Simulation summary

We ran DFT-r2SCAN on NaLi5Nb2Si8O24 (space group P1) and found that its E_form is -2.9 eV/atom.